First-principles data

- Hf$_2$MoO$_6$ (hafnium molybdenum oxide) (space group P-1, No. 2), temp. 600 K: r2SCAN+U phonon thermal conductivity in the a direction inside one 100 nm grain 8.3 W/m·K, κ$_L$ along b in a single 100 nm grain 5.0 W/m·K, c-axis lattice thermal conductivity of a single 100 nm grain 5.6 W/m·K
- LiMn3Cl8 (space group C2/m): r2SCAN+U+rVV10 nearest-neighbour bond length d(Mn–Cl) 2.36 Å, nearest-neighbour bond length d(Li–Cl) 2.53 Å
- Li$_6$CoO$_4$ (lithium cobalt oxide) (space group P4$_2$/nmc, No. 137): r2SCAN+U square root of the per-axis mean-square displacement (MSD) of Li at 298 K 0.101 Å, square root of the per-axis mean-square displacement (MSD) of Co at 298 K 0.075 Å, square root of the per-axis mean-square displacement (MSD) of O at 298 K 0.079 Å
- Ra$_2$Sc$_2$O$_5$ (radium scandium oxide) (space group Pbam, No. 55): r2SCAN formation enthalpy -3.32 eV per atom
- InS (indium sulfide) (space group R3m, No. 160), free holes: r2SCAN + spin-orbit coupling thermopower at 900 K for a doping level of 1e+18 cm⁻³ 609 uV/K, thermopower at 900 K for a doping level of 1e+19 cm⁻³ 412 uV/K, thermopower at 900 K for a doping level of 1e+20 cm⁻³ 221 uV/K, thermopower at 900 K for a doping level of 1e+21 cm⁻³ 74 uV/K
- ilmenite-type ZnSnO$_3$ (space group R-3, No. 148), native zinc interstitial, at the chemical potential limit most favorable to the defect: r2SCAN with HSE06 band edges (remark: further charges may be stable) defect formation energy at the valence band maximum (q = +2) -4.13 eV, defect formation energy at the valence band maximum (q = 0) 2.49 eV
- Ti-Cu-In compound Ti$_5$CuIn$_4$ (space group P4/mmm, No. 123): r2SCAN ρ 6.99 g/cm^3
- CsNa$_2$BiBr$_6$ (cesium sodium bismuth bromide) (space group R3, No. 146), biaxially strained by +1.2% in the (0001) plane: PBEsol minimum optical phonon frequency ω$_{min}$ at the Γ point (imaginary modes negative) 29.42 cm⁻¹, mean electronic dielectric constant ε$_∞$ 3.452, directionally averaged long-wavelength refractive index 1.858, birefringence n$_∥$ − n$_⊥$ relative to the optic axis -0.015
- MgFeRh4Zn2 (space group P4/mmm): r2SCAN nearest-neighbour bond length d(Fe–Rh) 2.57 Å, nearest-neighbour bond length d(Rh–Zn) 2.57 Å, nearest-neighbour bond length d(Mg–Rh) 2.63 Å
- CsRbNbI$_6$ (cesium rubidium niobium iodide) (space group C2, No. 5): r2SCAN+rVV10 n-type DOS effective mass 1.2 m_e, N$_C$ (300 K) 3.3e+19 per cm³, CB1–CB2 separation within the CBM spin channel 0.02 eV, opposite-spin CB edge relative to the overall CB minimum 0.50 eV, effective hole mass 6.2 m_e, valence band DOS mass 4.8 m_e
- CsAgF$_3$ (cesium silver fluoride) (space group Cmmm, No. 65), neutral vacant cesium site, 30-atom simulation cell, with respect to the elemental phases: BLYP defect formation energy 5.73 eV
- Sc$_2$AsS (space group R-3m, No. 166): isotropic Eliashberg theory in r2SCAN isotropic Eliashberg T$_c$ 0.0 K